According to LMBJ, ordered Ga0.2Al0.8N (I-4, tetragonal) has an electron effective mass m* of 0.32 m_0.
At the GGA-PBEsol level, ordered Cd0.75Zn0.25Se0.25Te0.75 (R3m, rhombohedral) shows an electron effective mass m* of 0.05 m_0.